First-principles data

[r2SCAN+U+rVV10] K3MnCl7 (P4/mbm): AFM–PM transition temperature T_N = 38 K, T_MFA = 56 K, Curie–Weiss θ = 42 K, magnon bandwidth = 18 meV, maximum magnon velocity v_max = 2.3 km/s, lowest magnon velocity = 1.2 km/s
[r2SCAN] ZnOs2O6 (P42/mnm) (remark: With all its spins parallel, the crystal lies 93 meV per spin above this order in r2SCAN, which is far less than in the model. So its spins don't follow the model, and none of these values can be relied on): AFM–PM transition temperature T_N = 729 K, T_MFA = 1060 K, Curie–Weiss θ = -1140 K, magnon bandwidth = 285 meV, maximum magnon velocity v_max = 100 km/s, lowest magnon velocity = 81 km/s
[r2SCAN+U] NaLaCoWO6 (P21): AFM–PM transition temperature T_N = 13 K, T_MFA = 17 K, Curie–Weiss θ = -14 K, magnon bandwidth = 3.1 meV, maximum magnon velocity v_max = 1.9 km/s, lowest magnon velocity = 1.4 km/s
[r2SCAN] FeOTe (Cmmm): AFM–PM transition temperature T_N = 383 K, T_MFA = 562 K, magnon bandwidth = 88 meV, maximum magnon velocity v_max = 40 km/s, lowest magnon velocity = 22 km/s